Calculated properties

* AgAlTe₂ (110)/InGaSb₂ (112) [zincblende (110)] stack, coincidence cell 2: HSE06 hybrid DFT (remark: not checked against measurements) Ev(AgAlTe₂) - Ev(InGaSb₂) -0.86 eV, Ec(AgAlTe₂) - Ec(InGaSb₂) 0.98 eV
* palladium indium antimonide Pd₃In₂Sb₂ [P2₁/c]: r2SCAN meta-GGA plasma energy ħω_p 2.80 eV, rms electron group velocity at EF 4.60 ×10⁵ m/s, ρ0λ product 31.1 ×10⁻¹⁶ Ω m², minimum plasma frequency 2.46 eV, maximum plasma frequency 3.01 eV, ρλ along the most favorable axis 28.1 ×10⁻¹⁶ Ω m²
* Pb (111) deposited on Sn-terminated CaSnO₃ (010) (orthorhombic perovskite structure): r²SCAN+rVV10 metal–substrate distance 2.33 angstrom
* gallium vanadium oxide GaVO₄ [Cmcm], at T = 600 K: r2SCAN meta-GGA κL 6.0 W/(m·K), κL (isotopically pure) 6.1 W/(m·K), lattice thermal conductivity at a crystallite size of 100 nm 4.5 W/(m·K), phononic thermal diffusivity 1.9 mm²/s, heat capacity at constant volume (Cv) 3.26 MJ/(m³ K), heat-capacity-weighted anharmonic linewidth (% of frequency) 3.7
* CuSe₄S₂Br₂ [P1̄]: r²SCAN+rVV10 mean Bader charge on copper atoms 0.71 e, mean Bader charge on selenium atoms 0.17 e, mean Bader charge on sulfur atoms -0.20 e, mean Bader charge on bromine atoms -0.50 e
* Au₂BaGeSe₂S₂ [C2]: r2SCAN meta-GGA refractive index for polarisation parallel to the b-axis 2.466, n for E ∥ (θ = 40° from z, φ = 0° from x) 2.575, n for E ∥ (θ = 50° from z, φ = 180° from x) 2.766
* Sc₆AsPS₄ [C2/m]: PET-MAD-S 1.6 (machine-learned potential) wavenumber of the lowest-lying optical phonon at the Brillouin zone centre (negative if imaginary) 124.1 cm⁻¹
* Ni₄Al intermetallic [I4/m]: EAM (force field) (remark: without LO-TO splitting) top zone-centre optical mode 326 cm⁻¹
* CaKAt₃ [P6₃/mmc]: PET-MAD-S 1.6 (machine-learned potential) stiffness matrix element C11 21.15 GPa, stiffness matrix element C12 6.28 GPa, stiffness matrix element C13 3.26 GPa, stiffness matrix element C33 19.95 GPa, stiffness matrix element C44 -1.28 GPa
* La₃Pd₂Ag₉ intermetallic [Immm]: r2SCAN meta-GGA resistivity × MFP, worst axis 38.2 ×10⁻¹⁶ Ω m²
* orthorhombic Sb2Se3 [Pnma], Co on Sb's site, site 4c at 0.36 0.25 0.96, in the growth that favours it most: r²SCAN+rVV10 with HSE06 band edges defect formation energy of the -4 charge state for EF at the valence band edge 6.00 eV
* garnet-type Fe₂Mn₃Ge₃O₁₂: r²SCAN+U Vzz at the Ge nucleus -4.72 ×10²¹ V/m², electric field gradient asymmetry η at the germanium nucleus 0.00, Ge quadrupolar coupling magnitude 22.4 MHz, highest ν_NQR(Ge) 3.73 MHz, Vzz at the O nucleus 8.36 ×10²¹ V/m², electric field gradient asymmetry η at the oxygen nucleus 0.22
* Cu3PS4 [Pmn21]: r2SCAN meta-GGA frequency of the strongest Raman-active phonon 370 cm⁻¹, percent area of the most intense Raman band 48, scattering efficiency of the strongest Raman-active phonon 14000 ×10⁻⁹ per cm per sr, Raman efficiency (total) 29000 ×10⁻⁹ per cm per sr, mean optical dielectric constant 8.65
* NaEr(PO4)F [C2/m]: r2SCAN meta-GGA one-dimensional r.m.s. amplitude of vibration of sodium atoms at 0 K 0.074 angstrom, one-dimensional r.m.s. amplitude of vibration of erbium atoms at 0 K 0.029 angstrom, one-dimensional r.m.s. amplitude of vibration of phosphorus atoms at 0 K 0.038 angstrom, one-dimensional r.m.s. amplitude of vibration of oxygen atoms at 0 K 0.059 angstrom, one-dimensional r.m.s. amplitude of vibration of fluorine atoms at 0 K 0.061 angstrom
* PdSnSe4 [P2/m]: r²SCAN+rVV10 Re(ε) at 633 nm 2.5, imaginary part of the dielectric function at 633 nm 23
* FePd₄Zn intermetallic [P4/mmm]: r2SCAN meta-GGA bulk modulus B0 170 GPa
* cubic ZnS (110)/V₂MoO₈ (010) stack: r²SCAN+rVV10 with HSE06 band edges Ev(ZnS) - Ev(V₂MoO₈) 1.07 eV, Ec(ZnS) - Ec(V₂MoO₈) 2.53 eV
* Li4Ca2MgSi2N6 [C2/m], Na on Ca's site: r²SCAN with HSE06 band edges (remark: further charges may be stable) acceptor ionization energy (0/-1) 0.86 eV, transition level ε(0/-1) measured down from the CBM 3.73 eV
* diamond cubic Si [Fd-3m], interstitial Cu: r2SCAN meta-GGA transition level ε(+1/0) measured from the VBM 0.65 eV [experiment: Si (Fd-3m): defect level below the conduction band = 0.15 eV (for Cu, donor, interstitial Cu)]
* URhIn5 [P4/mmm]: r2SCAN meta-GGA U 6d projected DOS at the Fermi level (states/eV per U atom) 0.40, U 5f projected DOS at the Fermi level (states/eV per U atom) 0.69, Rh 4d projected DOS at the Fermi level (states/eV per Rh atom) 0.32, In 5s projected DOS at the Fermi level (states/eV per In atom) 0.034, In 5p projected DOS at the Fermi level (states/eV per In atom) 0.19
* C24H24Cl6Cu2N4O8 [P-1], (001) surface, ending in H (out of CuO2H3) over C, N, H (out of CH), CCl, half a plane of H and N, from the bulk band edges: r²SCAN+rVV10 valence band maximum below the vacuum level 5.2 eV
* ferruccite (NaBF₄): PBE0 calculated Eg (direct) 11.27 eV
* C₂O₂Cl₂ [Pbca]: r²SCAN+rVV10 shifted to the HSE06 gap n(0) 1.71, electronic contribution to the dielectric constant 2.91, n at 589 nm 1.73, Δn (long-wavelength limit) 0.153, birefringence Δn at 589 nm 0.164, Abbe number Vd 33
* thallium lead niobium oxide Tl₃PbNbO₅ [Cm]: HSE06 hybrid DFT magnetic moment per atom 0.0 μB per atom